Calculated properties

At the r2SCAN meta-GGA level, InO<sub>4</sub>SiY (Pnma, No. 62) shows a calculated Kane parameter E<sub>p</sub> for the transition across the lowest direct bandgap of 1.50 eV.
At the r2SCAN+rVV10 level, stannite Cu<sub>2</sub>SiTe<sub>4</sub>Zn shows a calculated Kane parameter E<sub>p</sub> for the transition across the lowest direct bandgap of 2.93 eV.
At the r2SCAN meta-GGA level, AsGaHI (P3m1, No. 156) shows a calculated Kane parameter E<sub>p</sub> for the transition across the lowest direct bandgap of 2.10 eV.